At the DFT (r2SCAN) level, yttrium oxytungstate (Y₂WO₆) (P4₂/mnm, #136) (at T = 300 K) shows a lattice thermal conductivity within one 100 nm grain (a) of 5.6 W/(m K), a lattice thermal conductivity within one 100 nm grain (b) of 5.6 W/(m K) and a lattice thermal conductivity within one 100 nm grain (c) of 4.5 W/(m K).
At the DFT (r2SCAN) level, EuSnTeO₆ (P312, #149) (at T = 300 K) shows a lattice thermal conductivity within one 100 nm grain (a) of 4.5 W/(m K), a lattice thermal conductivity within one 100 nm grain (b) of 4.5 W/(m K) and a lattice thermal conductivity within one 100 nm grain (c) of 2.6 W/(m K).
At the r²SCAN+rVV10 level, AgS₂ (C2/m, #12) (at T = 300 K) shows a lattice thermal conductivity within one 100 nm grain (a) of 1.4 W/(m K), a lattice thermal conductivity within one 100 nm grain (b) of 5.5 W/(m K) and a lattice thermal conductivity within one 100 nm grain (c) of 0.89 W/(m K).
According to r²SCAN+rVV10, MgHg₂S₃ (Imm2, #44) (at T = 300 K) has a lattice thermal conductivity within one 100 nm grain (a) of 1.5 W/(m K), a lattice thermal conductivity within one 100 nm grain (b) of 0.41 W/(m K) and a lattice thermal conductivity within one 100 nm grain (c) of 0.51 W/(m K).
At the DFT (r2SCAN) level, HfZr₂Ni₄Sb₄ (I4̄2m, #121) (at T = 600 K) shows a lattice thermal conductivity within one 100 nm grain (a) of 2.7 W/(m K), a lattice thermal conductivity within one 100 nm grain (b) of 2.7 W/(m K) and a lattice thermal conductivity within one 100 nm grain (c) of 2.8 W/(m K).
At the DFT (r2SCAN) level, NaCrSe₂ (R3̄m, #166) (at T = 300 K) shows a lattice thermal conductivity within one 100 nm grain (a) of 7.3 W/(m K), a lattice thermal conductivity within one 100 nm grain (b) of 7.3 W/(m K) and a lattice thermal conductivity within one 100 nm grain (c) of 2.5 W/(m K).
According to DFT (r2SCAN), Ag₆GeO₄(SeO₄) (I4₁/amd, #141) (at T = 300 K) has a lattice thermal conductivity within one 100 nm grain (a) of 0.96 W/(m K), a lattice thermal conductivity within one 100 nm grain (b) of 0.96 W/(m K) and a lattice thermal conductivity within one 100 nm grain (c) of 0.90 W/(m K).
According to DFT (r2SCAN), monoclinic LiYO₂ (at T = 300 K) has a lattice thermal conductivity within one 100 nm grain (a) of 5.2 W/(m K), a lattice thermal conductivity within one 100 nm grain (b) of 4.8 W/(m K) and a lattice thermal conductivity within one 100 nm grain (c) of 4.5 W/(m K).